compound; symmetry; theory; result
Cu2ClF; P4/mmm; r2SCAN+rVV10; unit cell volume (4 atoms) 54.32 Å³
Cu4Ni3; No. 139; r²SCAN; unit cell volume (14 atoms) 153.9 Å³
Mn2CsP2; No. 139; PET-OMat-S (machine-learned potential); "unit cell volume 217.0 Å³; number of formula units Z 2"
Pt4YLaGe4; No. 99; PBE; unit cell volume (Z = 1) 195.4 Å³
CrLiH2; No. 129; r²SCAN; unit cell volume (Z = 2) 65.84 Å³
C6H4N2O; No. 14; rVV10; "unit cell volume 526.3 Å³; number of formula units Z 4"
ScHSe; No. 187; r2SCAN+rVV10; "unit cell volume 41.28 Å³; number of formula units Z 1; volume per atom 13.76 Å³"
VBrOF6; P-1; r2SCAN+D4; unit cell volume (Z = 2) 280.8 Å³
Ni8GeAs2; No. 12; r²SCAN; "unit cell volume (Z = 2) 255.0 Å³; volume per atom 11.59 Å³"
B2 ZrRu; No. 221; revPBE; "unit cell volume (Z = 1) 35.36 Å³; volume per atom 17.68 Å³"
Al3PtOs3ZrBa; No. 59; r²SCAN; "unit cell volume 340.0 Å³; number of atoms in the cell 18"
YTeI; P4/nmm; PBEsol; unit cell volume (6 atoms) 182.6 Å³
Ag3ZnPt4La2; No. 21; SevenNet-l3i5 (machine-learned potential); "unit cell volume 415.3 Å³; number of formula units Z 2"
Rh2Ac3; No. 148; r²SCAN; unit cell volume (hexagonal axes, 45 atoms) 1332 Å³
Al3CuLa2; No. 156; PBEsol; "unit cell volume (Z = 1) 137.4 Å³; volume per atom 22.90 Å³"
Li2Ca2MgSn2Te6; R3m; r2SCAN+rVV10; "unit cell volume (hexagonal axes) 1183 Å³; number of formula units Z 3"
CaF2; No. 189; PET-OMAD-S (machine-learned potential); "unit cell volume 108.0 Å³; number of atoms in the cell 9"
PdPtFe; No. 44; EAM (force field); "unit cell volume 80.91 Å³; number of formula units Z 2"
CdSiP2; No. 29; r²SCAN; unit cell volume (Z = 8) 678.4 Å³
AgLuOSe; No. 129; MACE-MPA-0 (machine-learned potential); "unit cell volume 144.0 Å³; number of atoms in the cell 8"
AlPO4; No. 168; r²SCAN; unit cell volume (72 atoms) 1385 Å³
(VO)2F4·3H2O; No. 15; r2SCAN+U+rVV10; "unit cell volume 625.6 Å³; number of formula units Z 4; volume per atom 9.200 Å³"
In2Al2P2AsSb; No. 1; HSE06; "unit cell volume 204.4 Å³; number of formula units Z 1"
PtSnZrS6; No. 156; rev-vdW-DF2; "unit cell volume (9 atoms) 192.6 Å³; volume per atom 21.40 Å³"